r²SCAN predicts that Ta6Ga5 (P63/mmc) has a nearest-neighbour Ta–Ga distance of 2.69 Å.
r2SCAN+rVV10 gives an orthorhombic CaTi2O4(001)/β-W(110) stack a work of separation W_sep of 2.95 J m⁻², a shortest interatomic distance across the interface of 2.02 Å and a junction contact potential of -1.95 eV.
HSE predicts that cubic Li2 Mg1 Si1 (P-43m) has a computed band-gap energy of 0.49 eV.
r²SCAN predicts that a neutral O vacancy in Pb2O3 (P21/c) (site 4e at 0.37 0.13 0.76, O-rich) has an unrelaxed defect formation energy of 2.46 eV and a change in net magnetisation of 0.0 μB.
r2SCAN+U gives orthorhombic Ba2 Fe1 In1 O5 (Imma) a magnetization M of 0.00 μ_B/atom.
r²SCAN predicts that tetragonal Cu1 Ga5 Ti4 (P4/m) has a bulk modulus B of 127 GPa.
GGA-PBEsol predicts that tetragonal Cu1 K1 Na4 O2 Se1 (P4/mmm) (-1.5% uniaxial deformation along [001]) has a lowest q = 0 optical phonon frequency ν_opt (minus sign if imaginary) of 70.43 cm-1, a direction-averaged optical dielectric constant of 3.642 and a mean long-wavelength refractive index of 1.909.
r²SCAN gives the (100) surface of Y2Pt2In (P4/mbm) (ending in In over Pt and, on the other side, ending in Pt over Y) an average surface energy of the two slab faces of 1.29 J m⁻² and a half the trace of the mean surface stress tensor (tensile positive) of 0.7 N/m.
r2SCAN+U gives cubic Co4 Cu3 La1 O12 (Im-3) an E above hull of 31 meV atom⁻¹ and a calculated density of 6.80 g/cc.
r²SCAN predicts that a W contact to c-BN(110) has an interface energy of 3.87 J m⁻².
r2SCAN+U gives triclinic Ag2 Al1 Co1 F7 (P-1) an elastic constant C44 of 24.3 GPa, an elastic constant C55 of 24.7 GPa, an elastic constant C66 of 27.3 GPa, an elastic constant C14 of -4.9 GPa, an elastic constant C15 of 2.1 GPa and an elastic constant C16 of -4.2 GPa.
r²SCAN gives hexagonal Cu1 Nb1 Ni1 (P-6m2) a bare conduction-electron plasma energy Ep of 5.84 eV, a lowest principal unscreened plasma frequency of 5.42 eV, a lowest plasmon energy ħω_pl of 15.24 eV, a fraction of incident sunlight absorbed by an opaque specimen of 38 %, a visible transmittance T_vis at a film thickness of 10 nm of 13 % and a spectral extent of optical hyperbolicity of 0.00 eV.
r²SCAN predicts that orthorhombic Rh1 Zr1 (Cmcm) has an average imaginary part of the interband relative permittivity (800–2500 nm) of 29.
HSE predicts that orthorhombic Ce1 Cu1 Na1 Te3 (Cmcm) has a computed band-gap energy of 1.13 eV.
GGA-PBEsol gives MgAgZn2Te4 (Ama2) a Debye temperature from elastic constants of 159.5 K.
r²SCAN predicts that orthorhombic Cr2 Ni6 Rh1 (Fmmm) has a bulk modulus B of 186 GPa.
r²SCAN gives triclinic Lu2 O5 Zr1 (P-1) (NSP calculation) an E_f of -3.79 eV/atom.
r²SCAN predicts that Tl3V5O14 (P31m) has an E above hull of 0.0 meV atom⁻¹, a cohesive energy of 5.40 eV/atom, a calculated density of 5.36 g/cc and a DFT+SOC formation energy of -2.215 eV/atom.
PET-MAD-S 1.6 (machine-learned potential) gives arsenic replacing germanium (site 4 of 6) in monoclinic Ge3 Si1 Sn1 (Cm) (substitution level 1/18) a substitutional energy of 0.39 eV.
r2SCAN+U gives rhombohedral Cs1 F6 Np1 (R-3) an E_f of -3.49 eV/atom.
r²SCAN predicts that tetragonal Ba3 Y1 Zn4 (P4/mmm) has an average atomic basin volume of barium from Bader analysis of 30.5 Å3, an average atomic basin volume of yttrium from Bader analysis of 19.1 Å3 and an average atomic basin volume of zinc from Bader analysis of 33.2 Å3.
r²SCAN gives crystalline Hf3Ti on amorphous Al2O3 with 2 O/nm² between them (remark: a learned potential made the glass) a metal work function after separation from the dielectric of 3.962 eV and an unrelaxed Wad of 3.478 J m⁻².
r2SCAN+rVV10 gives triclinic C12H7Cl3 (P-1) an electron density-of-states effective mass of 3.6 mₑ, an effective density of states at the conduction band edge at 300 K of 1.7e+20 per cm³, a ΔE to next CB of 0.06 eV, a mh* of 3.5 mₑ, a m*_DOS,h of 4.2 mₑ and a valence-band effective DOS at 300 K of 2.2e+20 per cm³.
r2SCAN+rVV10 predicts that triclinic Cl6 S8 W1 (P-1) has an elastic constant C24 of -0.6 GPa, an elastic constant C25 of 0.5 GPa, an elastic constant C26 of -1.4 GPa, an elastic constant C34 of 0.3 GPa, an elastic constant C35 of -0.7 GPa and an elastic constant C36 of 0.1 GPa.